DFT results

## MgInBr3 (No. 148)
optB86b-vdW results
density: 3.96 g/cm3
ΔE vs. competing phases: 59 meV per atom

## Sr2MnUO6 (No. 148)
r2SCAN+U results
density: 6.56 g/cm3
experiment: Sr2MnUO6 (distorted perovskite, P21/c): density 6.6 g/cm³ (from lattice constant, X-ray)